LuLa3O6 (R-3), N_{O} (site 1 of 2), 1 out of 24 | HISS | computed largest gap near EF: 3.320 eV | computed gap between the highest occupied and lowest unoccupied levels: 3.320 eV | total spin moment ms of the cell: 1 μ_B | maximum site-projected spin moment: 0.787 μ_B
MoTa7 (Pmmm) | r²SCAN | reflectance dip wavelength: 560 nm | reflectance at the local minimum of the reflection spectrum: 44 %